At the PBEsol level, CoCuAl2 (Fm-3m) shows a bulk modulus of 161 GPa.

According to HSEsol, GaAlB3N5 (R3m) has a bulk modulus of 293 GPa.

According to r2SCAN, orthorhombic hafnium nitride Hf2N (Pnnm, No. 58) has a bulk modulus of 200 GPa.

At the r2SCAN level, rhombohedral nickel platinum oxide NiPtO2 (R-3m, No. 166) shows a bulk modulus of 225 GPa.

At the r2SCAN level, cubic Mg-Ru compound Mg3Ru2 (P4132, No. 213) shows a bulk modulus of 116 GPa.

According to PBEsol, tetragonal In-Sc-Ag compound InSc3Ag2 (P4/mmm, No. 123) has a bulk modulus of 86 GPa.

At the r2SCAN+rVV10 level, PbZrO4 (P2/c) shows a bulk modulus of 146 GPa.

At the r2SCAN level, tetragonal palladium arsenide Pd3As (I-4, No. 82) shows a bulk modulus of 164 GPa.

At the r2SCAN+U+rVV10 level, hexagonal lithium arsenide Li3As (P63/mmc, No. 194) shows a bulk modulus of 37 GPa.

According to r2SCAN, cubic magnesium titanium nitride MgTi3N (Pm-3m, No. 221) has a bulk modulus of 149 GPa.

According to r2SCAN, cobaltite (AsCoS) has a bulk modulus of 143 GPa.

At the r2SCAN+rVV10 level, trigonal F2La2N (P-3m1, No. 164) shows a bulk modulus of 111 GPa.

At the r2SCAN level, hexagonal scandium ruthenium germanide Sc6RuGe2 (P-62m, No. 189) shows a bulk modulus of 89 GPa.

According to r2SCAN, tetragonal Ni-Be compound NiBe2 (I4/mmm, No. 139) has a bulk modulus of 167 GPa.

According to rVV10, monoclinic MoReS3Se (P2/m, No. 10) has a bulk modulus of 50 GPa.

At the PBEsol level, orthorhombic tungsten titanium molybdenum carbide WTiMo2C4 (Pmm2, No. 25) shows a bulk modulus of 331 GPa.

According to r2SCAN, tetragonal lanthanum niobium oxide LaNb4O6 (P4/mmm, No. 123) has a bulk modulus of 217 GPa.

According to r2SCAN, rhombohedral tantalum carbide Ta3C (R-3m, No. 166) has a bulk modulus of 243 GPa.

According to BEEF-vdW, orthorhombic potassium palladium oxide K2PdO2 (Immm, No. 71) has a bulk modulus of 51 GPa.

At the r2SCAN level, hexagonal chromium gallium carbide Cr2GaC (P63/mmc, No. 194) shows a bulk modulus of 143 GPa. In the lab, it shows a bulk modulus of 188 GPa (MAX phase).

According to SevenNet-l3i5 (machine-learned potential), orthorhombic Zr-Fe-Co compound Zr2FeCo2 (Immm, No. 71) has a bulk modulus of 144 GPa.

At the r2SCAN level, tetragonal Sr-Ca-Rh-Sn compound Sr2CaRh4Sn3 (P-4m2, No. 115) shows a bulk modulus of 87 GPa.

According to r2SCAN, orthorhombic BCa2ClN2 (Pnma, No. 62) has a bulk modulus of 67 GPa.

At the r2SCAN level, cubic zirconium arsenide Zr4As3 (I-43d, No. 220) shows a bulk modulus of 135 GPa.